DFT results

| crystal | space group | theory | C$_{24}$ [GPa] | C$_{25}$ [GPa] | C$_{26}$ [GPa] | C$_{34}$ [GPa] | C$_{35}$ [GPa] | C$_{36}$ [GPa] |
|---|---|---|---|---|---|---|---|---|
| C20H20Cl4I2N4 | P-1 | r²SCAN+rVV10 | 6.8 | 2.6 | 3.0 | 2.1 | -3.8 | 1.9 |